- LaZrZn2 (P4/mmm, #123): r2SCAN nearest neighbours (Zr–Zn) 2.86 Å, nearest neighbours (La–Zn) 3.27 Å
- MgHf2ZrN (P4/mmm, #123): r2SCAN nearest neighbours (Hf–N) 2.21 Å, nearest neighbours (Zr–N) 2.29 Å, nearest neighbours (Mg–Zr) 3.13 Å
- AgInAlSe4 (I-4, #82): r²SCAN+rVV10 nearest neighbours (Al–Se) 2.40 Å, nearest neighbours (Ag–Se) 2.59 Å, nearest neighbours (In–Se) 2.60 Å
- BaSrReN3 (P6_3/mmc, #194): r2SCAN nearest neighbours (Re–N) 1.78 Å, nearest neighbours (Sr–N) 2.60 Å, nearest neighbours (Ba–N) 3.18 Å
- ZrMoFe4 (F-43m): r2SCAN nearest neighbours (Fe–Fe) 2.44 Å, nearest neighbours (Mo–Fe) 2.88 Å, nearest neighbours (Zr–Fe) 2.88 Å
- AgAuO2 (P2_1/c, #14): r2SCAN nearest neighbours (Au–O) 2.01 Å, nearest neighbours (Ag–O) 2.15 Å
- CuSeO4 (P-1): r2SCAN nearest neighbours (Se–O) 1.65 Å, nearest neighbours (Cu–O) 1.90 Å
- YPt3B (P4mm, #99): r2SCAN nearest neighbours (Pt–B) 2.06 Å, nearest neighbours (Y–Pt) 2.87 Å